Task: estimate the HSE06+D3(BJ) result for Zr3Se5Te (P3m1).
Answer: density of states within about 0.2 eV of the Fermi energy 0.093 states/eV per atom

Q: What does PBEsol+D3(BJ) give for tetragonal intermetallic AgCuBi (No. 139)?
A: The density of states within about 0.2 eV of the Fermi energy is 0.394 states/eV per atom.

Q: What does HSE06 hybrid DFT give for orthorhombic ScAuC2 (scandium gold carbide) (No. 38)?
A: The density of states within about 0.2 eV of the Fermi energy is 0.268 states/eV per atom and the ⟨v_F⟩ is 5.927 10⁵ m/s.

Task: estimate the LAK result for tetragonal intermetallic Nb3In (No. 123) (remark: doubtful).
Answer: density of states within about 0.2 eV of the Fermi energy 0.582 states/eV per atom and ⟨v_F⟩ 3.217 10⁵ m/s

Task: estimate the r2SCAN meta-GGA result for the (0001) surface of Ta (P63/mmc) (13.7 Å film).
Answer: density of states within about 0.2 eV of the Fermi energy 0.926 states/eV per atom

Q: What does AM05 give for monoclinic intermetallic Cr2W5 (No. 12) (+2.4% biaxial strain parallel to (010))?
A: The density of states within about 0.2 eV of the Fermi energy is 0.569 states/eV per atom.

Q: What does DFT (PBEsol) give for trigonal SrRu2Se6 (strontium ruthenium selenide) (No. 162)?
A: The density of states within about 0.2 eV of the Fermi energy is 0.371 states/eV per atom, the Voigt–Reuss–Hill shear modulus is 34.29 GPa, the isotropic Young's modulus in the Voigt–Reuss–Hill (VRH) scheme is 89.97 GPa, the elastic stiffness constant C11 is 140.7 GPa, the elastic stiffness constant C12 is 83.98 GPa and the elastic stiffness constant C13 is 50.48 GPa.

Q: What does DFT (PBEsol) give for SrPtGe3 (I4mm) (+1.2% uniaxial strain along [001])?
A: The density of states within about 0.2 eV of the Fermi energy is 0.323 states/eV per atom, the E_strain is 0.757 meV atom⁻¹ and the σ_uniaxial (tensile > 0) is 0.969 GPa.

Q: What does r2SCAN meta-GGA give for cubic BaSnS3 (barium tin sulfide) (No. 221) (at 12 gigapascals)?
A: The density of states within about 0.2 eV of the Fermi energy is 0.294 states/eV per atom, the Voigt–Reuss–Hill shear modulus is 52.46 GPa, the isotropic Young's modulus in the Voigt–Reuss–Hill (VRH) scheme is 136.5 GPa, the elastic stiffness constant C11 is 217.9 GPa, the elastic stiffness constant C12 is 62.25 GPa and the elastic stiffness constant C44 is 40.09 GPa.

Task: estimate the TM result for Pt4Ag (C2/m).
Answer: density of states within about 0.2 eV of the Fermi energy 1.395 states/eV per atom

Task: estimate the r2SCAN meta-GGA result for a sheet of WReSe4.
Answer: density of states within about 0.2 eV of the Fermi energy 0.440 states/eV per atom

Task: estimate the vdW-DF-cx result for orthorhombic Ti2MoAlN2 (titanium molybdenum aluminum nitride) (No. 44) (at 16 gigapascals).
Answer: density of states within about 0.2 eV of the Fermi energy 0.613 states/eV per atom